Calculated properties

* β-Ca2SiO4 [P21/c], interstitial Ca: r2SCAN with HSE06 band edges no-phonon line energy for hole trapping by the defect in charge state 0 5.22 eV, E_rel (h⁺ capture at q = 0) 2.73 eV, mean phonon energy of the q → q + 1 hole-capture transition with q = 0 45 meV, lower limit on the Huang–Rhys factor for hole capture by a center of charge 0 60.8, classical activation energy for non-radiative capture of a hole by the defect with charge 0 0.57 eV, E_em (radiative h⁺ capture, initial charge 0) 2.49 eV
* TiSi5C6 [P3m1]: r2SCAN+D3(BJ) lowest zone-center optical phonon frequency (negative if imaginary) 92.92 cm⁻¹, average high-frequency dielectric constant 8.400, polarization-averaged long-wavelength refractive index 2.898
* Zr4AuAlN2 [P-6m2]: r2SCAN meta-GGA (remark: metallic, and in good metals electrons carry most of the heat) electronic thermal conductivity from the Wiedemann–Franz law at 300 K 19 W/(m·K), bulk-to-shear modulus ratio 1.88, longitudinal sound velocity v_L 5.93 km s⁻¹, shear sound velocity 3.30 km s⁻¹, average acoustic velocity 3.68 km s⁻¹, Debye temperature T_D 430 K, κ_L,min 1.1 W/(m·K)
* Er4Si2O7S3 [I41/amd]: r2SCAN meta-GGA effective hole mass parallel to the ab plane 1.9 mₑ, hole effective mass along c 1.8 mₑ
* Mn2Rb3I8 [R-3m]: HSE06 hybrid DFT calculated single-spin-channel band gap 4.37 eV
* RhInSr3O6 [R-3c], Ce_{Sr} defect: HSE06 hybrid DFT (remark: further charges may be stable) charge-state transition level (+/2+) referenced to the VBM 0.49 eV, charge-state transition level (+/2+) under the CBM 2.83 eV, charge-state transition level (0/+) referenced to the VBM 2.79 eV, charge-state transition level (0/+) under the CBM 0.53 eV
* Al5ZnRu6 [Immm]: r2SCAN meta-GGA spectral extent of optical hyperbolicity 0.00 eV, average interband ε₂ between 800 and 2500 nm 18
* amorphous Al0.7Zr0.3O1.65 on 4H-SiC: r2SCAN with hybrid band edges (remark: a learned potential made the glass; this method failed a lab check: barrier for electrons) barrier height for electrons going from 4H-SiC to Al0.7Zr0.3O1.65 1.207 eV
* CdMg2As2 [I41/acd], (110)-oriented surface: r2SCAN meta-GGA E_surf 0.6 J m⁻²
* Cu2YGe2 [I4/mmm], (001)-oriented surface, top layer Ge, then 2 Cu: r2SCAN meta-GGA workfunction 4.7 eV
* Y2LaSrSe4 [P2/m]: r2SCAN+rVV10 La 5d PDOS per atom integrated over occupied states 2.3, La 4f PDOS per atom integrated over occupied states 0.2, centroid of the occupied La 4f PDOS (E_F = 0) -2.34 eV, Y 4d PDOS per atom integrated over occupied states 2.1, Se 4p PDOS per atom integrated over occupied states 4.7, centroid of the occupied Se 4p PDOS (E_F = 0) -4.82 eV
* ReVSe3Te [Pm]: r2SCAN+D3(BJ) min. Se–1NN distance 2.432 angstrom, longest Se–neighbour distance in the first coordination sphere 2.624 angstrom